DFT results

| crystal | functional | interlayer binding energy [meV Å⁻²] | vdW gap width [Å] | interface dipole barrier [eV] |
|---|---|---|---|---|
| bilayer with Cu2WS4 on top of PbFI | r2SCAN+rVV10 | 10.35 | 3.533 | 0.061 |